Simulation summary

When tetragonal CaSnN2 (calcium tin nitride) (I-42d) is calculated with r²SCAN, the conduction-band effective mass parallel to the ab plane is 0.32 mₑ and the effective mass of electrons along the crystallographic c axis is 0.23 mₑ.
When orthorhombic ZnPt3O6 (zinc platinum oxide) (Cmmm) is calculated with r²SCAN, the energy above the convex hull is 0.0 meV/atom, the cohesive energy per atom is 4.41 eV atom⁻¹, the D_calc is 11.06 g/cm3 and the formation energy per atom including spin-orbit coupling is -0.865 eV atom⁻¹.
We ran r2SCAN+rVV10 on glassy Si0.108B0.311C0.581:H (26 at.% H, density 2.093 g/cm³) (remark: a learned potential made the glass) and found that its Young's modulus is 161 GPa, its average nearest-neighbor bond length is 1.662 Å, its per-atom formation energy is 0.197 eV atom⁻¹ and its pressure is 2.8 GPa.
We ran HSE06+D3 on monoclinic BiSbSSeTe (Pm) and found that its theoretical band gap E_g is 0.61 eV.
When tetragonal BaRu2Sb2 (barium ruthenium antimonide) (I4/mmm) is calculated with r2SCAN+rVV10, the reflectivity for light of wavelength 450 nm is 34 %, the reflectivity for light of wavelength 550 nm is 49 %, the reflectivity for light of wavelength 633 nm is 47 % and the reflectivity for light of wavelength 650 nm is 47 %.
When monoclinic Ni(H2PO4)2·2H2O (P21/c) is calculated with r2SCAN+U+rVV10, the hole effective mass along [010] is 2.7 mₑ, the effective mass of holes at 2° to the c-axis is 3.6 mₑ and the valence-band hole effective mass at an angle of 2° to the reciprocal axis a* is 16 mₑ.
We ran r2SCAN+rVV10 on monoclinic Y2Sn3Te6 (yttrium tin telluride) (C2/m) and found that its bulk elastic modulus is 42 GPa.
We ran r2SCAN+U on monoclinic Ba3Cr2O8 (barium chromium oxide) (Cc) and found that its effective electron mass in the b direction is 19 mₑ, its effective mass m_n* for electrons 8° away from the a axis is 27 mₑ and its conduction-band effective mass at 8° from the normal to the (001) plane is 42 mₑ.
When CoTi6N4 (Cmcm) is calculated with r²SCAN, the resistivity–mean free path product along the worst axis is 24.9 ×10⁻¹⁶ Ω m² and the degree of spin polarization of the current is 1 %.
We ran r²SCAN on monoclinic intermetallic Ti2V3Al2 (C2/m) and found that its V_zz(Ti) is -1.58 ×10²¹ V/m², its quadrupole asymmetry parameter for titanium is 0.92, its magnitude of C_Q(Ti) is 9.46 MHz, its frequency of the uppermost Ti NQR line is 1.84 MHz, its V_zz(Al) is 1.02 ×10²¹ V/m² and its quadrupole asymmetry parameter for aluminum is 0.58.
When tetragonal HfSiSe (P4/nmm) is calculated with GGA-PBEsol, the ΔH_f is -1.09 eV atom⁻¹.
We ran the study of adsorption in HSE06 (starting from r2SCAN's structures) on the (10-12) surface of Pt2TiAl (P63/mmc) and found that its E_ads(Cl) from HSE06 is -2.17 eV.
When tetragonal Y2GeS (I41/amd) is calculated with r2SCAN+rVV10, the shear elastic modulus is 56 GPa and the Young's modulus is 137 GPa.
When monoclinic intermetallic Sr2PdCu2 (C2/c) is calculated with r²SCAN, the DOS at E_F is 0.48 per eV per atom.
We ran r²SCAN on tetragonal CsKU2O7 (cesium potassium uranium oxide) (P4/mmm) and found that its ΔH_f is -3.02 eV atom⁻¹.
When orthorhombic intermetallic SrIn5 (Cmmm) is calculated with r²SCAN (remark: metallic, and in good metals electrons carry most of the heat), the ratio of bulk to shear moduli (K/G) is 3.19, the longitudinal sound velocity is 2.86 km/s, the speed of sound (transverse waves) is 1.34 km/s, the average speed of sound is 1.51 km/s, the T_Debye is 149 K and the minimum lattice thermal conductivity is 0.34 W m⁻¹ K⁻¹.